[r2SCAN] tetragonal Sc2AuZn [P4/mmm]: DOS at EF = 0.54 per eV per atom
[PET-OMat-S (machine-learned potential)] monoclinic Ga2Al2NP3 [Cm], +2% biaxial strain in the (100) plane, other dimensions held: strain-induced change in total energy = 9.786 meV/atom, average in-plane stress (σxx + σyy)/2 (tensile > 0) = 4.209 GPa
[r2SCAN] tetragonal Ti4C3N [I4/mmm]: formation energy = -1.26 eV per atom
[r2SCAN] Ni80Si20 metallic glass (remark: a learned potential made the glass; some cells are partly ordered): mass density = 8.11 g cm⁻³
[r²SCAN+rVV10] rhombohedral BaSn2P2 [R-3m]: principal EFG component Vzz at the Ba site = -4.10 ×10²¹ V/m², Ba-site field-gradient asymmetry parameter = 0.00, size of the Ba NMR quadrupolar coupling CQ = 23.4 MHz, frequency of the uppermost Ba NQR line = 11.7 MHz, principal EFG component Vzz at the Sn site = -7.71 ×10²¹ V/m², Sn-site field-gradient asymmetry parameter = 0.00
[r²SCAN+rVV10] monoclinic ZnNiMnTe3 [P21/m]: atomic volume = 24.4 Å3/atom
[DD-RSH-CAM] rock-salt BaO [Fm-3m], interstitial O (remark: further charges may be stable): E(0/2-) - E_VBM = 3.19 eV, E_CBM - E(0/2-) = 1.39 eV
[r2SCAN] tetragonal YPt2Ag [I4/mmm]: principal EFG component Vzz at the Y site = -5.77 ×10²¹ V/m², Y-site field-gradient asymmetry parameter = 0.00, principal EFG component Vzz at the Ag site = -11.7 ×10²¹ V/m², Ag-site field-gradient asymmetry parameter = 0.00
[r²SCAN + spin-orbit coupling] monoclinic Cu2HgGeTeSe3 [Cm], hole-type charge carriers (remark: The undoped crystal's own electrons and holes change the coefficient by 10 μV/K or more up to 10¹⁹ per cm³ at 300 K, up to 10²⁰ at 600 K and up to 10²⁰ at 900 K, and the second set's often at heavier doping and lower temperature too. Those values, of which some even have their sign reversed, hang on the overlap, and on giving electrons and holes the same relaxation time. r2SCAN can close a real gap. HSE06 gives these bands a gap of 0.38 eV): Seebeck coefficient (1e+18 cm⁻³ doping, 300 K) = -38 μV K⁻¹, Seebeck coefficient (1e+19 cm⁻³ doping, 300 K) = 23 μV K⁻¹, Seebeck coefficient (1e+20 cm⁻³ doping, 300 K) = 115 μV K⁻¹, Seebeck coefficient (1e+21 cm⁻³ doping, 300 K) = 56 μV K⁻¹
[WC] trigonal Ni4CuAu [P-3m1], 1 + 1 superlattice: magnetization M = 0.36 μ_B/atom
[r2SCAN] triclinic MgMn4S6 [P-1]: closest Mn–S contact distance = 2.40 angstrom, closest Mg–S contact distance = 2.49 angstrom
[r2SCAN] tetragonal ZrCoGa5 [P4/mmm]: ρ = 7.464 g cm⁻³, average distance from each atom to its closest neighbor = 2.549 angstrom, lattice parameter a = 4.097 angstrom, lattice parameter c = 6.610 angstrom, mean bond length between the Zr site and its 12 nearest neighbours = 2.885 angstrom